Calculated properties

| formula | symmetry | system | functional | remark | result |
|---|---|---|---|---|---|
| CaCo2MgSi2 | P-3m1 | at p = 9 GPa | PBEsol | - | cell volume per atom 14.4 Å³ per atom |
| N2SnSr | I-42d | - | r2SCAN | - | m*_DOS (electrons) 0.26 m_e; NC (300 K) 3.3e+18 cm⁻³; splitting between the lowest and second-lowest conduction bands 2.58 eV; mh* 1.0 m_e; valence band DOS mass 1.5 m_e; hole effective density of states (Nv) at room temperature 4.4e+19 cm⁻³ |
| K3TlF4 | Amm2 | - | r2SCAN | - | computed direct-gap volume deformation potential aV 0.76 eV; bulk modulus −V(∂P/∂V) 34.2 GPa |
| CaPt3Si | I4mm | - | HSE06 | - | computed band gap 0.00 eV |
| Cr5RbS8 | C2/m | (001)-plane biaxial strain: +1% | AM05 | - | magnetic moment per atom 1.07 μ_B/atom |
| hexagonal-diamond Ge | P63/mmc | vacancy, at the allowed chemical potentials that minimize its formation energy | r²SCAN with HSE06 band edges | In silicon so small a cell misses the pairing of the vacancy's bonds, so +1 comes out stable, which it isn't, and in r2SCAN the levels were 0.4 eV off | E_form at the VBM (q = 0) 2.82 eV; E_form at the VBM (q = -1) 2.83 eV; E_form at the VBM (q = -2) 2.91 eV; E_form at the VBM (q = -3) 3.48 eV; E_form at the VBM (q = -4) 4.29 eV |
| C3Hf2W2 | C2/m | - | r2SCAN | - | Hf-site Vzz 9.43 ×10²¹ V/m²; asymmetry parameter η of the Hf EFG tensor 0.36; magnitude of the Hf quadrupole coupling constant 768 MHz; Hf NQR frequency ν_NQR (highest line) 162 MHz; W-site Vzz -33.1 ×10²¹ V/m²; asymmetry parameter η of the W EFG tensor 0.15 |
| HfMnS5Sr2 | Cmc21 | - | r²SCAN and PBEsol+U | - | εs 22.3 |
| Hf2ZrScNb4 | Cm | - | PET-OMAD-S (machine-learned potential) | - | cell volume per atom 19.6 Å³ per atom |
| C20H10ClFN2O | P-1 | - | r²SCAN+rVV10 | - | 2p-projected electron count per C site in the occupied bands 2.6; DOS-weighted average of E − E_VBM over occupied C 2p states -5.23 eV; 1s-projected electron count per H site in the occupied bands 0.7; DOS-weighted average of E − E_VBM over occupied H 1s states -6.08 eV; 2p-projected electron count per O site in the occupied bands 4.6; DOS-weighted average of E − E_VBM over occupied O 2p states -3.84 eV |
| O3PdSe | C2/m | conduction electrons | HSE06 with spin–orbit coupling | - | thermopower at room temperature for a doping level of 1e+18 cm⁻³ -555 μV K⁻¹; thermopower at room temperature for a doping level of 1e+19 cm⁻³ -358 μV K⁻¹; thermopower at room temperature for a doping level of 1e+20 cm⁻³ -170 μV K⁻¹; thermopower at room temperature for a doping level of 1e+21 cm⁻³ -37 μV K⁻¹ |
| Ba2Au5Ga2 | P4/mmm | - | r2SCAN | - | average QTAIM atomic volume of Ba 24.8 Å3; average QTAIM atomic volume of Au 27.2 Å3; average QTAIM atomic volume of Ga 17.4 Å3 |
| BiO3Zn | R3 | - | r2SCAN | - | pressure coefficient of the highest-frequency mode 6.3 cm-1/GPa; mode gamma of the highest-energy phonon 1.39; minimum mode Grüneisen parameter for frequencies at or above 50 cm-1 0.02; elastic bulk modulus 129 GPa |
| C3HfNbTa | P3m1 | (11-20)-plane biaxial strain: +2.4% | r2SCAN | - | λep 0.810; electronic mean free path ℓ at room temperature 3.885 nm |
| farringtonite-type Co3O8P2 | - | - | r²SCAN+U | - | F_vib(50 K) 86 meV per atom; F_vib(100 K) 85 meV per atom; F_vib(200 K) 76 meV per atom; F_vib(298 K) 62 meV per atom; F_vib(600 K) -15 meV per atom; F_vib(1000 K) -169 meV per atom |
| Zn2BiSb3 | P21/c | (20-1) surface | r2SCAN | perhaps lowered by a distortion | E_surf 0.40 J/m² |
| BaGa9Ir2 | P6/mmm | - | r2SCAN | - | ωp 3.17 eV; RMS Fermi velocity 7.13 ×10⁵ m/s; product of resistivity and mean free path 35.6 ×10⁻¹⁶ Ω m²; lowest plasma frequency ωp 2.99 eV; maximum plasma frequency 3.52 eV; resistivity–mean free path product along the best axis 30.3 ×10⁻¹⁶ Ω m² |
| CsO4PPb | Pnma | - | r2SCAN | - | root-mean-square displacement of phosphorus atoms along a at 298 K 0.113 angstrom; root-mean-square displacement of phosphorus atoms along b at 298 K 0.100 angstrom; rms displacement of P along c at 298 K 0.134 angstrom; root-mean-square displacement of oxygen atoms along a at 298 K 0.144 angstrom; root-mean-square displacement of oxygen atoms along b at 298 K 0.144 angstrom; rms displacement of O along c at 298 K 0.166 angstrom |
| N6SnSr7 | Pbcn | Sn-119 Moessbauer spectrometry | r2SCAN | - | δIS (Sn, rel. to CaSnO3 or SnO2) 1.02 mm/s; tin quadrupole splitting Δ -0.19 mm/s; Sn-site Vzz 2.34 ×10²¹ V/m²; asymmetry parameter η of the Sn EFG tensor 0.10 |
| Ag12Au2In5 | C2/m | - | PBEsol | - | E_form -0.02 eV/atom |
| Al2HfPd8 | Immm | - | r2SCAN | - | product of resistivity and electron mean free path along the least favourable axis 18.2 ×10⁻¹⁶ Ω m² |
| C17H11N3O3 | P21 | - | r²SCAN+rVV10 | - | ΔE_hull 279 meV per atom; cohesive energy per atom 5.38 eV/atom; ρ_calc 1.61 g cm⁻³ |
| FeGe2LaRu | I-4m2 | - | r2SCAN | - | magnetic moment per atom 0.00 μ_B/atom |
| MoReS3Se | P2/m | two-dimensional crystal, 2 layers thick | rVV10 | - | WF 4.47 eV |